Computed values

[PBEsol] monoclinic MgHgZn₂Se₂S₂ in Cm, no. 8: cell parameter a = 15.00 Å, b lattice parameter = 4.008 Å, c = 6.914 Å, ρ = 5.201 g cm⁻³, avg. NN distance r_NN = 2.410 Å, conventional unit-cell parameter β = 117.4 °
[r2SCAN] tetragonal MnCo₂CuN in P4/mmm, no. 123: absorptive part ε_2 of the interband dielectric function averaged from 800 to 2500 nm = 20
[r2SCAN] triclinic AgPH₂S₄ in P1, no. 1: formation energy relative to the convex hull = 17 meV atom⁻¹, atomization energy per atom = 3.05 eV atom⁻¹, ρ = 2.73 g cm⁻³
[r²SCAN+rVV10 with HSE06 band edges] monoclinic ScTaO₄(010) covered by orthorhombic Ca₂Ge(001): valence band step from ScTaO₄ to Ca₂Ge = 5.08 eV, conduction band step from ScTaO₄ to Ca₂Ge = -0.02 eV
[r2SCAN] monoclinic Cu₂ZnCdV₂O₈ in C2/m, no. 12: average volume per atom = 12 Å3/atom
[r²SCAN+rVV10] tetragonal Rb₃Ca₂I₂Cl₅ in I4/mmm, no. 139: in-plane (ab) hole effective mass = 2.7 m₀
[r2SCAN] tetragonal Sr₂ScRh₄Sb₃ in P4̄m2, no. 115: real part of the dielectric function at 633 nm = 3.1, imaginary part of the dielectric constant at a wavelength of 633 nm = 11
[r2SCAN] tetragonal Sc₂NiRh in P4/mmm, no. 123: magnitude of e²qQ/h at the Ni site = 1.58 MHz, highest nuclear quadrupole resonance frequency of nickel = 0.792 MHz, EFG tensor eigenvalue V_zz for Rh = 2.20 ×10²¹ V/m², electric field gradient asymmetry η at the rhodium nucleus = 0.00
[r²SCAN, against HSE06's band edges] Si2BAs in I-42d, interstitial Co: donor ionization energy = 0.11 eV, energy separation between the deepest defect level and the nearest band edge = 0.11 eV
[HSE06] rhombohedral KNiPO₄ in R3̄, no. 148: theoretical band-gap energy = 5.6 eV
[r2SCAN] rhombohedral Ho₃Pt₄ in R3̄, no. 148: electronic DOS at the Fermi energy = 0.33 per eV per atom
[PBEsol] tetragonal NbRuPt₂ in P4/mmm, no. 123: formation enthalpy = -0.6 eV atom⁻¹